First-principles data

Ba3Ag2As4 [C2/m]; r2SCAN+rVV10; energy above the convex hull: 51 meV per atom; cohesive energy (E_coh): 3.72 eV per atom; N(EF): 0.10 per eV per atom; γ_band: 2.07 mJ/(mol K²); crystal density: 6.14 g/cm3
cubic RhSrSi [#198]; r²SCAN; energy above the convex hull: 71 meV per atom; cohesive energy (E_coh): 4.74 eV per atom; N(EF): 0.80 per eV per atom; γ_band: 5.67 mJ/(mol K²); crystal density: 5.36 g/cm3
MnTiO4 [P21/c]; harmonic phonons (r2SCAN+U, with PBEsol+U's Born charges); first phononic bandgap edge ratio f_upper/f_lower from r2SCAN+U (1 when there is no gap): 1.03; zero-point vibrational energy (ZPVE) calculated with r2SCAN+U: 76.4 meV per atom; vibrational entropy at 298 K (r2SCAN+U): 88.8 J/(mol K); r2SCAN+U harmonic constant-volume heat capacity at 298 K: 107.4 J/(mol K)
tetragonal Sn₂CdBeAs₄ [#82]; r²SCAN; frequency of the lowest Γ-point optical mode (negative values denote imaginary frequencies): 63.29 cm⁻¹; average linear CTE at 300 K: 5.894 10⁻⁶/K; Grüneisen coefficient at a temperature of 300 K: 0.718; Cp(300 K): 184.08 J/(mol K); S(298.15 K): 272.08 J/(mol K)
Mn2Au3 [I4/mmm]; r²SCAN; energy above the convex hull: 0.0 meV per atom; cohesive energy (E_coh): 3.67 eV per atom; N(EF): 0.27 per eV per atom; γ_band: 3.15 mJ/(mol K²); crystal density: 13.97 g/cm3; DFT+SOC formation energy: -0.342 eV per atom
CrB3 [R-3m]; r²SCAN; frequency of the lowest Γ-point optical mode (negative values denote imaginary frequencies): 291.9 cm⁻¹; average linear CTE at 300 K: 3.828 10⁻⁶/K; Grüneisen coefficient at a temperature of 300 K: 0.979; Cp(300 K): 57.88 J/(mol K); S(298.15 K): 38.160 J/(mol K)
tetragonal InRuLa₂C [#123]; r²SCAN; energy above the convex hull: 83 meV per atom; cohesive energy (E_coh): 5.23 eV per atom; N(EF): 0.49 per eV per atom; γ_band: 5.85 mJ/(mol K²); crystal density: 7.23 g/cm3
RuIr2 [I4/mmm]; PBEsol+DMFT; Sommerfeld coefficient γ: 6.369 mJ/(mol K²)
CrB-type VB [#63]; r²SCAN; energy above the convex hull: 0.0 meV per atom; cohesive energy (E_coh): 6.35 eV per atom; N(EF): 0.28 per eV per atom; γ_band: 1.34 mJ/(mol K²); crystal density: 5.72 g/cm3 [observed: density = 5.6 g/cm³]
cubic Co₄NiNb [#216], in the unit cell of NbIrCo₄; PBEsol+DMFT; Sommerfeld coefficient γ: 83.28 mJ/(mol K²)
hexagonal Hf₃C₂P [#194]; r²SCAN; energy above the convex hull: 1 meV per atom; cohesive energy (E_coh): 7.49 eV per atom; N(EF): 0.22 per eV per atom; γ_band: 3.12 mJ/(mol K²); crystal density: 11.48 g/cm3; DFT+SOC formation energy: -1.202 eV per atom
tetragonal Pd₅LaSrGe₂ [#123]; r²SCAN; energy above the convex hull: 78 meV per atom; cohesive energy (E_coh): 4.49 eV per atom; N(EF): 0.61 per eV per atom; γ_band: 12.96 mJ/(mol K²); crystal density: 8.64 g/cm3
double perovskite La₂LiSbO₆; a learned potential, quasi-harmonic to first order, at constant pressure, without any electrons' part, on a structure that the potential relaxed and DFT didn't; heat capacity at constant pressure at 300 K by a learned potential: 199 J/(mol K)
orthorhombic RhNdGe [#62]; r²SCAN; energy above the convex hull: 7 meV per atom; N(EF): 0.57 per eV per atom; γ_band: 4.05 mJ/(mol K²); crystal density: 8.91 g/cm3
orthorhombic Co₂Mo₂WTaTi₂ [#25], 1:1 superlattice; PBEsol+DMFT; Sommerfeld coefficient γ: 30.976 mJ/(mol K²)
orthorhombic LaSiP [#63]; r²SCAN; energy above the convex hull: 98 meV per atom; cohesive energy (E_coh): 5.11 eV per atom; N(EF): 0.21 per eV per atom; γ_band: 1.47 mJ/(mol K²); crystal density: 4.71 g/cm3